Computed values

hybrid DFT (HSE06) predicts that La2In2TeSe3 (Pm) (remark: doubtful: the gap is so narrow that the bands may be inverted) has a hole mass (harmonic mean over directions) of 0.220 m_e. DFT (r2SCAN) gives Y5P4Te (Immm) a states at the Fermi level per eV per atom of its element (Y 4d) of 0.30, a states at the Fermi level per eV per atom of its element (P 3p) of 0.052, a states at the Fermi level per eV per atom of its element (Te 5s) of 0.002 and a states at the Fermi level per eV per atom of its element (Te 5p) of 0.044. r2SCAN with HSE06 band edges gives Mg_Y in rhombohedral RbYO2 (R-3m, rhombohedral) (at the chemical potential limit most favorable to the defect) a formation energy with Fermi level in mid gap of 0.53 eV. DFT (r2SCAN) predicts that Al on Si's site next to interstitial Na in α-quartz SiO2 (P3221) has a binding energy (positive if they attract) (Al_Si(0) + Na_i(+1) → Al_Si–Na_i(+1)) of 0.31 eV and a binding energy (positive if they attract) (Al_Si(-1) + Na_i(+1) → Al_Si–Na_i(0)) of 1.21 eV. r2SCAN with HSE06 band edges predicts that K_Ba in orthorhombic Ba4MgSi2N6 (Fddd, orthorhombic) (16g (0.12, 0.12, 0.47), in the defect's most favourable growth limit) (remark: further charges may be stable) has a formation energy with Fermi level at valence band top (charge 0) of 1.77 eV and a formation energy with Fermi level at valence band top (charge -1) of 2.23 eV. DFT (r2SCAN) gives tetragonal NiPdPt6 (P4/mmm, tetragonal) an energy above hull of 0.0 meV/atom, a cohesive energy of 5.42 eV/atom, a density of 18.8 g/cm³ and a formation energy with spin-orbit coupling of -0.061 eV/atom. DFT (r2SCAN) gives YCuSeS (P3m1) (at 300 K) a cubic forces at classical thermal displacements percent of harmonic of 22, a four phonon percent of heat carrying phonons scattering of 11 and a tunnelling percent of conductivity of 3. DFT (r2SCAN) gives Ca3Ag2Ge2 (Pbcm) a states at the Fermi level of 0.15 per eV per atom. DFT (r2SCAN) gives triclinic KGdMo2O8(001) surface (outermost layer K, subsurface O) a tensile surface stress averaged over directions of 0.3 N/m. DFT (r2SCAN) gives the (111) surface of Mg3Hf2ZrN6 (C2/m) (ending in MgHfN2 over MgZrN2, from the bulk band edges) a surface electron affinity of 3.0 eV. r2SCAN+U gives tetragonal Na4UMo4O16 (I41/a, tetragonal) an electrons per atom (filled shells, O 2p) of 4.8 and a band centre from the valence band top (filled shells, O 2p) of -3.67 eV. DFT (r2SCAN) gives monoclinic NbNi4P16 (C2/c, monoclinic) a mean Bader charge (Nb) of 1.39 e, a mean Bader charge (Ni) of 0.23 e and a mean Bader charge (P) of -0.14 e. r2SCAN+rVV10 gives triclinic C14H13NO3S (P-1, triclinic) an energy above hull of 205 meV/atom, a cohesive energy of 5.03 eV/atom and a density of 1.56 g/cm³. MACE-MPA-0 (machine-learned potential) predicts that hexagonal ScNi5 (P6/mmm, hexagonal) has an energy of formation of -0.3 eV per atom. hybrid DFT (HSE06) gives the (10-10) surface of RbMg(CO3)F (P-62m) (ending in O over Rb, from the bulk band edges) a surface electron affinity of 0.7 eV. r2SCAN+SOC predicts that monoclinic La4RuAu(100) surface (C2/c, monoclinic) (8.3-Å-thick slab) has a density of states within about 0.2 eV of the Fermi level of 1.158 states/eV per atom.